{"formula": "hexagonal Ta2Co3Ru", "sg": "P6_3/mmc, no. 194", "xc": "r2SCAN", "bulk modulus [GPa]": 219}
{"formula": "cubic Gd3GaO", "sg": "Pm-3m, no. 221", "xc": "PBEsol", "remark": "not the ground state", "density of states within about 0.4 eV of the Fermi level [states/eV per atom]": 1.476, "spin polarisation near the Fermi level [%]": -63.92, "largest spin moment on one atom [μB]": 6.870}
{"formula": "Cs2Pt(CO3)2", "sg": "C2/m", "xc": "HSE06", "calculated band gap [eV]": 3.18}
{"formula": "monoclinic CuHgInTe3", "sg": "Cm, no. 8", "case": "p-type transport", "xc": "HSE06 with spin–orbit coupling", "Seebeck coefficient at 600 K (doping 1e+18 per cm³) [μV/K]": 344, "Seebeck coefficient at 600 K (doping 1e+19 per cm³) [μV/K]": 318, "Seebeck coefficient at 600 K (doping 1e+20 per cm³) [μV/K]": 156, "Seebeck coefficient at 600 K (doping 1e+21 per cm³) [μV/K]": 58}
{"formula": "Y4ScS7", "sg": "Cm", "xc": "r2SCAN", "wavelength (dip in reflectance) [nm]": 650, "reflectance (dip in reflectance) [%]": 14}
{"formula": "trigonal Pd2Fe7", "sg": "P-31m, no. 162", "xc": "r2SCAN", "density [g/cm³]": 8.597, "mean distance to the nearest neighbour [Å]": 2.543, "lattice constant a [Å]": 4.666, "lattice constant c [Å]": 6.185}
{"formula": "monoclinic La2Pt6P", "sg": "C2/m, no. 12", "xc": "r2SCAN", "states at Fermi level with spin-orbit coupling [per eV per atom]": 0.35, "cohesive energy with spin-orbit coupling [eV/atom]": 5.63}
{"formula": "tetragonal Y2BiO2", "sg": "I4/mmm, no. 139", "case": "single molybdenum impurity atom", "xc": "r2SCAN", "remark": "it replaces Bi; with a chemical potential of -0.93 eV for the replaced atom", "heat of solution from its element [eV]": 2.78}